Calculated properties

With DFT (r2SCAN), we obtain for VRhPt2 (No. 123) a calculated energy band gap of 0.00 eV.
Calculations on BaRhTeO6 (No. 149) with hybrid DFT (HSE06) yield a size of the largest magnetic moment inside any rhodium atomic sphere of 0.54 Bohr magnetons and a size of the largest magnetic moment inside any oxygen atomic sphere of 0.12 Bohr magnetons.
With DFT (r2SCAN), we obtain for CaMg6ZnO8 (No. 123) a u_rms of Ca along c at 298 K of 0.062 Å, a 298 K rms displacement ⟨u_⊥c²⟩^(1/2) of calcium atoms of 0.055 Å, a u_rms of Mg along c at 298 K of 0.066 Å, a 298 K rms displacement ⟨u_⊥c²⟩^(1/2) of magnesium atoms of 0.071 Å, a u_rms of Zn along c at 298 K of 0.077 Å and a 298 K rms displacement ⟨u_⊥c²⟩^(1/2) of zinc atoms of 0.071 Å.
Calculations on ZnHgSTe (No. 25) with PBEsol+D3(BJ) (remark: doubtful: it includes the strain energy of another functional's geometry) yield a formation energy per atom of -0.35 eV per atom.
With DFT (r2SCAN), we obtain for Sc3Hf4TaN8 (No. 166) a shear modulus of 183 GPa and an E-modulus of 445 GPa.
Calculations on P-6m2 ZrTe(10-10) on F-43m ZnS(100) with r2SCAN+rVV10 yield a shortest film–substrate distance of 2.98 Å and an interface dipole potential step ΔV of -0.648 eV.
With r2SCAN+rVV10, we obtain for Ag2Ga2Te3Se (No. 5) (evaluated at temperature T = 300 K) a grain-interior phonon thermal conductivity parallel to a at 100 nm grain size of 0.76 W/mK, a lattice thermal conductivity κ_L of an individual 100 nm crystallite along the b axis of 0.79 W/mK and a c-axis κ_ph within one 100 nm crystallite of 0.78 W/mK.
With DFT (r2SCAN), we obtain for In2AlP3 (I-4m2) (remark: signs depend on the cell's orientation) a piezoelectric charge constant (d15) of 0.2 pC/N and a piezoelectric charge constant (d31) of 0.3 pC/N.
With DFT (r2SCAN), we obtain for Tm2Ru2O7 (No. 227) a V/N of 11.5 Å³ per atom.
With HSE06 with spin–orbit coupling, we obtain for holes in aluminium fluoride (No. 204) (remark: The holes are so heavy that they may hop rather than move in bands, which the calculation assumes) a Seebeck coefficient at 600 K and a carrier concentration of 1e+18 cm⁻³ of 878 μV/K, a Seebeck coefficient at 600 K and a carrier concentration of 1e+19 cm⁻³ of 679 μV/K, a Seebeck coefficient at 600 K and a carrier concentration of 1e+20 cm⁻³ of 481 μV/K and a Seebeck coefficient at 600 K and a carrier concentration of 1e+21 cm⁻³ of 282 μV/K.
Calculations on electrons as charge carriers in Ag6TaVS8 (No. 115) with r2SCAN with spin–orbit coupling (remark: The undoped crystal's own electrons and holes change the coefficient by 10 μV/K or more up to 10¹⁸ per cm³ at 600 K and up to 10¹⁹ at 900 K, and the second set's often at heavier doping and lower temperature too. Those values, of which some even have their sign reversed, hang on the gap, and on giving electrons and holes the same relaxation time. r2SCAN usually makes a gap too narrow. HSE06 gives these bands a gap of 1.84 eV; The electrons are so heavy that they may hop rather than move in bands, which the calculation assumes) yield a Seebeck coefficient at 600 K and a carrier concentration of 1e+18 cm⁻³ of -736 μV/K, a Seebeck coefficient at 600 K and a carrier concentration of 1e+19 cm⁻³ of -554 μV/K, a Seebeck coefficient at 600 K and a carrier concentration of 1e+20 cm⁻³ of -355 μV/K and a Seebeck coefficient at 600 K and a carrier concentration of 1e+21 cm⁻³ of -150 μV/K.
With DFT (r2SCAN), we obtain for PbPa2MoO8 (No. 65) a mean net atomic charge of Pb from Bader analysis of 1.47 e, a mean net atomic charge of Pa from Bader analysis of 2.96 e, a mean net atomic charge of Mo from Bader analysis of 2.34 e and a mean net atomic charge of O from Bader analysis of -1.22 e.
With hybrid DFT (HSE06), we obtain for SrLa2Zn3 (No. 123) a calculated energy band gap of 0.00 eV.
Calculations on Sb2TeS2 (No. 12) with hybrid DFT (HSE06) yield a calculated energy band gap of 0.91 eV.
Calculations on Rb3AuPb4 (No. 59) with DFT (r2SCAN) (remark: without LO-TO splitting) yield an ω_max(Γ) of 127 1/cm.
With HSE06 with spin–orbit coupling, we obtain for holes in MgHg2Se2S (No. 36) a peak τ-scaled power factor σS²/τ at room temperature of 5.8 ×10¹⁰ W/(m K² s), a peak τ-scaled power factor σS²/τ at 600 K of 18 ×10¹⁰ W/(m K² s) and a peak τ-scaled power factor σS²/τ at 900 K of 33 ×10¹⁰ W/(m K² s).
Calculations on a neutral vacant Ca site (next to 6 Au, 2 Ca and 6 Sn) in Ca2Au3Sn2 (No. 12) (supercell size: 42 atoms, reference: pure elements) with DFT (r2SCAN) yield a formation enthalpy of 3.12 eV.
Calculations on Zr5NbC5 (No. 12) with DFT (r2SCAN) yield an incompressibility of 213 GPa.
Calculations on VNi4Zn3 (No. 123) with DFT (r2SCAN) (remark: metallic, and in good metals electrons carry most of the heat) yield a bulk/shear modulus ratio of 2.38, a longitudinal acoustic velocity of 5.74 km s⁻¹, a shear-wave speed c_s of 2.98 km s⁻¹, a Debye velocity of 3.34 km s⁻¹, a Debye temperature of 439 K and a glass limit of κ_lat of 1.3 W/mK.
With hybrid DFT (HSE06), we obtain for interstitial C in amorphous InGaZnO4 (mean over sites) (remark: this method failed its lab check; a learned potential made the glass; only 1 of 6 sites gave a value; it probably ionises further) an E(3+/2+) - E_VBM of 2.65 eV and an E_CBM - E(3+/2+) of 0.13 eV.
With DFT (r2SCAN), we obtain for Ba6Ru3O14 (No. 143) a theoretical density of 5.43 g/cc.
Calculations on electrons in BaSr3Bi2O (I4mm) with r2SCAN with spin–orbit coupling (remark: The undoped crystal's own electrons and holes change the coefficient by 10 μV/K or more up to 10¹⁸ per cm³ at 900 K, and the second set's often at heavier doping and lower temperature too. Those values hang on the gap, and on giving electrons and holes the same relaxation time. r2SCAN usually makes a gap too narrow. HSE06 gives these bands a gap of 0.68 eV) yield a Seebeck coefficient at 600 K and a carrier concentration of 1e+18 cm⁻³ of -411 μV/K, a Seebeck coefficient at 600 K and a carrier concentration of 1e+19 cm⁻³ of -230 μV/K and a Seebeck coefficient at 600 K and a carrier concentration of 1e+20 cm⁻³ of -89 μV/K.
With EAM (force field), we obtain for Ti6PdAg (No. 200) an incompressibility of 104 GPa.
Calculations on Be2SnSiAs4 (I-4) with r2SCAN+rVV10 yield a formation energy per atom of -0.26 eV per atom.
With r2SCAN with spin–orbit coupling, we obtain for BaSrSn (No. 62) (remark: The undoped crystal's own electrons and holes change the coefficient by 10 μV/K or more up to 10¹⁹ per cm³ at 600 K and up to 10²⁰ at 900 K, and the second set's often at heavier doping and lower temperature too. Those values, of which some even have their sign reversed, hang on the gap, and on giving electrons and holes the same relaxation time. r2SCAN usually makes a gap too narrow. HSE06 gives these bands a gap of 0.33 eV) a Seebeck tensor component S_cc at room temperature without doping of -372 μV/K, a Seebeck tensor component S_cc at 600 K without doping of -213 μV/K and a Seebeck tensor component S_cc at 900 K without doping of -169 μV/K.
Calculations on Cu2CoSeO6 (C2/c) with r2SCAN+U yield a V/N of 10.4 Å³ per atom.
Calculations on Gd4ON3 (Cmmm) with DFT (r2SCAN) yield a V/N of 15.1 Å³ per atom.
With DD-RSH-CAM, we obtain for a N-on-O substitution in Ba2SrTeO6 (No. 148) an acceptor ionization energy (0/1-) of 3.74 eV and an E_CBM - E(0/1-) of 3.26 eV.
Calculations on Y2CF2 (P-3m1) (at 300 K) with DFT (r2SCAN) yield a median mean free path of heat-carrying phonons of 19 nm, a median group speed of heat-conducting phonon modes of 3.3 km s⁻¹ and a median τ_ph (heat carriers) of 5.5 ps.
With r2SCAN shifted to the HSE06 gap, we obtain for TlZn4Sb3O12 (No. 146) an ordinary-ray index of refraction at a wavelength of 589 nm of 2.04 and a real part of the refractive index for E ∥ c at 589 nm of 2.03.
With r2SCAN+rVV10, we obtain for La5Sb3 (No. 193) a net spin moment of 0.21 Bohr magnetons per atom.
Calculations on CmO2 (Fm-3m) (-1.5% biaxial strain in the (111) plane) with DFT (PBEsol) (remark: doubtful) yield a density of electronic states g(E) within roughly 0.2 eV on either side of the Fermi level of 0.678 states/eV per atom, an average Fermi velocity of 1.912 10⁵ m/s and a spin polarization P close to the Fermi level of 100 %.